At the r2SCAN meta-GGA level, ordered Hf$_{0.875}$Zr$_{0.125}$O$_2$ (P1) shows a constant-volume heat capacity at 50 K of 7.8 J/(mol K), a constant-volume heat capacity at 100 K of 21.9 J/(mol K), a constant-volume heat capacity at 200 K of 44.1 J/(mol K), a constant-volume heat capacity at 298 K of 56.4 J/(mol K), a constant-volume heat capacity at 600 K of 69.0 J/(mol K) and a constant-volume heat capacity at 1000 K of 72.6 J/(mol K). According to r²SCAN, harmonic, at constant volume, MnBe$_2$As$_2$ (manganese beryllium arsenide) (P$\bar{3}$m1) has a C$_V$(298 K) from r2SCAN harmonic phonons of 107.5 J/(mol K). At the r2SCAN meta-GGA level, Ba$_2$Pd$_2$Cu intermetallic (C2/c) shows an energy above hull (E$_{hull}$) of 55 meV per atom, a crystal binding energy relative to isolated atoms of 3.65 eV per atom, a density of states at the Fermi level of 0.38 per eV per atom, an unrenormalized Sommerfeld coefficient γ$_0$ of 4.50 mJ/(mol K²) and a mass per unit volume of 7.18 g/cc. At the PBEsol+DMFT level, ruthenium monosilicide (RuSi) (Pnma) shows a Sommerfeld coefficient γ of 3.812 mJ/(mol K²). At the r2SCAN meta-GGA level, Ca$_3$Ni$_2$In$_3$ intermetallic (C2/m) shows an energy above hull (E$_{hull}$) of 26 meV per atom, a crystal binding energy relative to isolated atoms of 3.26 eV per atom, a density of states at the Fermi level of 0.45 per eV per atom, an unrenormalized Sommerfeld coefficient γ$_0$ of 8.48 mJ/(mol K²) and a mass per unit volume of 5.09 g/cc. At the r2SCAN meta-GGA level, Nb$_2$V$_3$Mn intermetallic (R$\bar{3}$m) shows an energy above hull (E$_{hull}$) of 0.0 meV per atom, a crystal binding energy relative to isolated atoms of 5.12 eV per atom, a density of states at the Fermi level of 0.43 per eV per atom, an unrenormalized Sommerfeld coefficient γ$_0$ of 6.06 mJ/(mol K²) and a mass per unit volume of 7.45 g/cc. According to r2SCAN meta-GGA, thallium(I) molybdate (Tl2MoO4) (C2) has a vib. entropy (50 K) of 66.5 J/(mol K), a vib. entropy (100 K) of 126.7 J/(mol K), a vib. entropy (200 K) of 206.5 J/(mol K), a vib. entropy (298 K) of 260.4 J/(mol K), a vib. entropy (600 K) of 368.9 J/(mol K) and a vib. entropy (1000 K) of 454.3 J/(mol K). At the r2SCAN meta-GGA level, MnCoIrSi (manganese cobalt iridium silicide) (F$\bar{4}$3m) shows a constant-volume heat capacity at 50 K of 16.0 J/(mol K), a constant-volume heat capacity at 100 K of 48.0 J/(mol K), a constant-volume heat capacity at 200 K of 80.0 J/(mol K), a constant-volume heat capacity at 298 K of 90.0 J/(mol K), a constant-volume heat capacity at 600 K of 97.2 J/(mol K) and a constant-volume heat capacity at 1000 K of 98.8 J/(mol K). According to PBEsol+DMFT, TiWPt$_6$ intermetallic (P$\bar{6}$m2) has a Sommerfeld coefficient γ of 9.320 mJ/(mol K²). At the r2SCAN meta-GGA level, LaWGe$_3$ (lanthanum tungsten germanide) (P6$_3$/mmc) shows an energy above hull (E$_{hull}$) of 61 meV per atom, a crystal binding energy relative to isolated atoms of 5.10 eV per atom, a density of states at the Fermi level of 0.26 per eV per atom, an unrenormalized Sommerfeld coefficient γ$_0$ of 3.05 mJ/(mol K²), a mass per unit volume of 9.06 g/cc and a SOC-corrected formation energy of -0.389 eV per atom. At the DFT (PBEsol) level, MoP (P-6m2) shows an average linear CTE at 300 K of 5.170 10⁻⁶/K, a linear thermal expansion coefficient perpendicular to the c axis at 300 K of 5.321 10⁻⁶/K, a CTE ∥ c at 300 K of 4.867 10⁻⁶/K, a Grüneisen constant γ at 300 K of 1.454, a C$_p$ at 300 K of 42.72 J/(mol K) and an entropy at 298.15 K of 40.98 J/(mol K). According to r²SCAN+rVV10, Y$_4$Sb$_3$S (Cmmm) has an energy above hull (E$_{hull}$) of 38 meV per atom, a crystal binding energy relative to isolated atoms of 5.20 eV per atom, a density of states at the Fermi level of 0.24 per eV per atom, an unrenormalized Sommerfeld coefficient γ$_0$ of 4.48 mJ/(mol K²), a mass per unit volume of 5.70 g/cc and a SOC-corrected formation energy of -1.593 eV per atom. At the a learned potential, quasi-harmonic to first order, at constant pressure, without any electrons' part, on a structure that the potential relaxed and DFT didn't level, YMoN$_3$ (yttrium molybdenum nitride) (C2/c) shows a C$_p$ at 300 K (MLIP) of 92.0 J/(mol K). According to PBEsol+DMFT, TbNbSi (terbium niobium silicide) (P4/nmm) has a Sommerfeld coefficient γ of 7.914 mJ/(mol K²). According to r2SCAN meta-GGA, Sr$_2$Ag$_3$In intermetallic (Cm) has an energy above hull (E$_{hull}$) of 30 meV per atom, a crystal binding energy relative to isolated atoms of 2.78 eV per atom, a density of states at the Fermi level of 0.63 per eV per atom, an unrenormalized Sommerfeld coefficient γ$_0$ of 8.88 mJ/(mol K²) and a mass per unit volume of 6.39 g/cc. At the r²SCAN+rVV10 level, Cs2PoI6 (Fm-3m) shows a constant-volume heat capacity at 50 K of 170.1 J/(mol K), a constant-volume heat capacity at 100 K of 206.1 J/(mol K), a constant-volume heat capacity at 200 K of 219.6 J/(mol K), a constant-volume heat capacity at 298 K of 222.3 J/(mol K), a constant-volume heat capacity at 600 K of 224.1 J/(mol K) and a constant-volume heat capacity at 1000 K of 224.1 J/(mol K). At the r2SCAN meta-GGA level, YbPdAs (ytterbium palladium arsenide) (P$\bar{6}$2m) shows an energy above hull (E$_{hull}$) of 0.0 meV per atom, a crystal binding energy relative to isolated atoms of 4.15 eV per atom, a density of states at the Fermi level of 1.82 per eV per atom, an unrenormalized Sommerfeld coefficient γ$_0$ of 12.90 mJ/(mol K²), a mass per unit volume of 10.31 g/cc and a SOC-corrected formation energy of -1.177 eV per atom. At the r2SCAN meta-GGA level, magnesium telluride (MgTe) (R3m) shows a lowest optical-branch frequency at the BZ center (negative for an imaginary mode) of 37.69 1/cm, an average linear CTE at 300 K of 6.022 10⁻⁶/K, a Grüneisen constant γ at 300 K of 0.592, a C$_p$ at 300 K of 47.06 J/(mol K) and an entropy at 298.15 K of 74.86 J/(mol K). When MgTe (hexagonal, P63mc) is measured, the standard entropy is 74.5 J/(mol K) (298 K). At the r2SCAN meta-GGA level, Hf$_2$IrPd intermetallic (Fm$\bar{3}$m) shows an energy above hull (E$_{hull}$) of 54 meV per atom, a crystal binding energy relative to isolated atoms of 6.82 eV per atom, a density of states at the Fermi level of 0.76 per eV per atom, an unrenormalized Sommerfeld coefficient γ$_0$ of 7.16 mJ/(mol K²), a mass per unit volume of 15.37 g/cc and a SOC-corrected formation energy of -0.842 eV per atom. According to r²SCAN+rVV10, amorphous IZO (In:Zn = 87:13) (remark: a learned potential made the glass) has a vibrational contribution to the entropy at 300 K of 2.73 k_B per atom and a zero-point energy of 59.1 meV per atom. According to PBEsol+DMFT, LaPdSi (P63/mmc) has a Sommerfeld coefficient γ of 5.181 mJ/(mol K²). According to PBEsol+DMFT, L12 VCo$_3$ has a Sommerfeld coefficient γ of 11.380 mJ/(mol K²). At the r²SCAN+U level, CrSnMoO6 (P42nm) shows a vib. entropy (50 K) of 4.5 J/(mol K), a vib. entropy (100 K) of 25.2 J/(mol K), a vib. entropy (200 K) of 84.6 J/(mol K), a vib. entropy (298 K) of 142.2 J/(mol K), a vib. entropy (600 K) of 272.7 J/(mol K) and a vib. entropy (1000 K) of 380.7 J/(mol K). At the r2SCAN meta-GGA level, Y$_4$Se$_7$ (yttrium selenide) (P$\bar{4}$2m) shows an energy above hull (E$_{hull}$) of 42 meV per atom, a crystal binding energy relative to isolated atoms of 5.06 eV per atom, a density of states at the Fermi level of 0.12 per eV per atom, an unrenormalized Sommerfeld coefficient γ$_0$ of 3.0 mJ/(mol K²) and a mass per unit volume of 5.68 g/cc. According to r2SCAN meta-GGA, CaRh$_3$B$_2$ (calcium rhodium boride) (P6/mmm) has a constant-volume heat capacity at 50 K of 24.0 J/(mol K), a constant-volume heat capacity at 100 K of 65.4 J/(mol K), a constant-volume heat capacity at 200 K of 107.4 J/(mol K), a constant-volume heat capacity at 298 K of 126.0 J/(mol K), a constant-volume heat capacity at 600 K of 142.8 J/(mol K) and a constant-volume heat capacity at 1000 K of 147.0 J/(mol K). At the r2SCAN meta-GGA level, Sr$_4$InSn$_3$ intermetallic (Pmm2) shows an energy above hull (E$_{hull}$) of 0.0 meV per atom, a crystal binding energy relative to isolated atoms of 3.18 eV per atom, a density of states at the Fermi level of 0.26 per eV per atom, an unrenormalized Sommerfeld coefficient γ$_0$ of 4.80 mJ/(mol K²), a mass per unit volume of 4.83 g/cc and a SOC-corrected formation energy of -0.764 eV per atom. At the r²SCAN, quasi-harmonic to first order, at constant pressure, with the electrons' part, if any level, Be$_2$Al$_6$O$_{11}$ (beryllium aluminum oxide) (P$\bar{1}$) shows a r2SCAN isobaric heat capacity at 300 K of 294 J/(mol K). According to r2SCAN meta-GGA, Ga4Al3 (P63/m) has an energy above hull (E$_{hull}$) of 152 meV per atom, a crystal binding energy relative to isolated atoms of 3.01 eV per atom, a density of states at the Fermi level of 0.36 per eV per atom, an unrenormalized Sommerfeld coefficient γ$_0$ of 5.88 mJ/(mol K²) and a mass per unit volume of 4.58 g/cc. According to r2SCAN meta-GGA, LaPd$_8$Pt$_4$ intermetallic (I4/mmm) has an energy above hull (E$_{hull}$) of 35 meV per atom, a crystal binding energy relative to isolated atoms of 4.91 eV per atom, a density of states at the Fermi level of 1.04 per eV per atom, an unrenormalized Sommerfeld coefficient γ$_0$ of 31.7 mJ/(mol K²), a mass per unit volume of 13.48 g/cc and a SOC-corrected formation energy of -0.337 eV per atom. According to r²SCAN+rVV10, In$_3$Te$_2$Se$_2$ (C2/m) has an energy above hull (E$_{hull}$) of 34 meV per atom, a crystal binding energy relative to isolated atoms of 3.14 eV per atom, a density of states at the Fermi level of 0.20 per eV per atom, an unrenormalized Sommerfeld coefficient γ$_0$ of 3.36 mJ/(mol K²), a mass per unit volume of 6.47 g/cc and a SOC-corrected formation energy of -0.511 eV per atom. At the r2SCAN meta-GGA level, Fe$_2$Co$_2$Pt$_3$ intermetallic (Cmmm) shows an energy above hull (E$_{hull}$) of 64 meV per atom, a crystal binding energy relative to isolated atoms of 5.34 eV per atom, a density of states at the Fermi level of 0.47 per eV per atom, an unrenormalized Sommerfeld coefficient γ$_0$ of 7.77 mJ/(mol K²), a mass per unit volume of 14.49 g/cc and a SOC-corrected formation energy of -0.207 eV per atom. According to r2SCAN meta-GGA, NbPd$_{12}$Au$_3$ intermetallic (P4/mmm) has an energy above hull (E$_{hull}$) of 22 meV per atom, a crystal binding energy relative to isolated atoms of 4.31 eV per atom, a density of states at the Fermi level of 0.80 per eV per atom, an unrenormalized Sommerfeld coefficient γ$_0$ of 30.2 mJ/(mol K²), a mass per unit volume of 13.14 g/cc and a SOC-corrected formation energy of -0.191 eV per atom.